MACE-MPA-0+D3(BJ) (machine-learned potential) run on K2BaMo2O8 (space group R-3m), -1% uniaxial strain along [1-100] finished: energy difference ΔE with respect to the unstrained lattice = 0.168 meV/atom, uniaxial stress (tension positive) = -0.300 GPa
HSE06+BSE run on CaO (space group P63/mmc) finished: electron–hole binding energy of the lowest direct excitonic state = 0.666 eV, lowest bright exciton energy = 4.616 eV, refractive index at 589 nm including excitonic effects = 2.041 [lab value: CaO (lime, Fm-3m): refractive index 1.838 (at 589 nm)]
r2SCAN+rVV10 run on Ba₈Se₃S₄ (space group C2/m) finished: number of interstitial electrons per formula unit = 0.43
DFT-r2SCAN run on Co3Ir (space group Pmm2) finished: imaginary part of the interband dielectric function at 0.5 eV = 59, imaginary part of the interband dielectric function at 0.75 eV = 41, imaginary part of the interband dielectric function at 1 eV = 36, imaginary part of the interband dielectric function at 1.25 eV = 38, imaginary part of the interband dielectric function at 1.5 eV = 50, imaginary part of the interband dielectric function at 2 eV = 35
DFT-r2SCAN run on Ga₅(As₄O₁₃)(AsO₄)₃ (space group P3) finished: magnetic moment = 0.00 μ_B/atom
r2SCAN+rVV10 run on C₇H₆BrNO (space group P2₁2₁2₁) finished: atomic volume = 10.6 Å³ per atom
DFT-PBEsol run on SrMgMnPt₂ (space group I4̄m2) (remark: not the ground state) finished: magnetic moment = 0.85 μ_B/atom
DFT-r2SCAN run on K₅CdF₈ (space group I4̄) finished: bulk resistivity times mean free path along the axis where the product is largest = 409 ×10⁻¹⁶ Ω m², degree of transport spin polarisation = -100 %
DFT-r2SCAN run on Nb₄GaC₂As (space group P6̄m2) finished: absorption cross section per particle volume (C_abs/V) for a small sphere immersed in water, 400 to 700 nm = 12 μm²/μm³, absorption cross section per particle volume (C_abs/V) for a small sphere immersed in water, 700 to 1350 nm = 5.6 μm²/μm³
derived from a search for surface states (r2SCAN) run on wurtzite BeO (space group P6₃mc) (remark: may differ on a face or cut of like energy) finished: surface-to-bulk band gap ratio (semilocal DFT) = 76 %
DFT-r2SCAN run on Nb₃N (space group Pnma) finished: Vzz at the N nucleus = -0.88 ×10²¹ V/m², (Vxx − Vyy)/Vzz at the N site = 0.11, absolute value of the nuclear quadrupole coupling constant of nitrogen = 0.437 MHz, max. NQR freq. (N) = 0.340 MHz
r2SCAN+rVV10 run on Ir(110) [Fm3̄m]/LaSn₃(110) [Pm3̄m] interface finished: work of interfacial separation = 3.86 J/m², shortest interfacial contact distance = 2.69 angstrom, work function of Ir minus that of LaSn₃ = 0.79 eV